Simulation summary

At the PBEsol+DMFT level, MnAgO<sub>2</sub>(100) surface (space group C2/m) (10.7 Å film) (remark: not the ground state) shows a largest lasting moment of a d shell in the paramagnet of 3.903 μB and a largest instantaneous moment of a d shell of 3.984 μB.

At the PBEsol+DMFT level, Nb<sub>5</sub>SrO<sub>8</sub> (space group P4/m) shows a largest lasting moment of a d shell in the paramagnet of 0.053 μB and a largest instantaneous moment of a d shell of 1.540 μB.

At the PBEsol+DMFT level, IrCrTe (space group Cmcm) (at 6 GPa) shows a largest lasting moment of a d shell in the paramagnet of 0.224 μB, a largest instantaneous moment of a d shell of 1.989 μB and a mass enhancement of the quasiparticles of 1.232.

At the PBEsol+DMFT level, InMoMg<sub>2</sub>O<sub>6</sub> (space group R3) shows a largest lasting moment of a d shell in the paramagnet of 0.832 μB and a largest instantaneous moment of a d shell of 1.628 μB.

At the PBEsol+DMFT level, a neutral Ba vacancy (site 1 of 2) in Ba3FeSn2O9 (space group P-3m1) (30-atom cell) shows a largest lasting moment of a d shell in the paramagnet of 3.087 μB and a largest instantaneous moment of a d shell of 3.331 μB.

At the PBEsol+DMFT level, SnCuBaF<sub>6</sub> (space group C2) shows a largest lasting moment of a d shell in the paramagnet of 0.977 μB and a largest instantaneous moment of a d shell of 0.990 μB.

At the PBEsol+DMFT level, PtMn (space group P4/mmm) (+1% biaxial strain in the (100) plane) shows a largest lasting moment of a d shell in the paramagnet of 3.790 μB and a largest instantaneous moment of a d shell of 3.915 μB.

At the PBEsol+DMFT level, NiMg<sub>2</sub>S<sub>4</sub> (space group Imma) shows a largest lasting moment of a d shell in the paramagnet of 0.097 μB, a largest instantaneous moment of a d shell of 1.129 μB and a mass enhancement of the quasiparticles of 1.080.